Simulation summary

DFT (r2SCAN) run on K2Sm2IrO7 (potassium samarium iridium oxide) (No. 167) finished: bulk modulus = 89 GPa